DFT results

Compound	Symmetry	Functional	Result
cubic BaHfKO6W	F-43m, cubic	r²SCAN+rVV10	volume of the conventional unit cell (40 atoms) 530.8 Å³; volume per atom 13.27 Å³
TlInBr3	P21/c	r²SCAN+rVV10	volume of the conventional unit cell (Z = 4) 697.2 Å³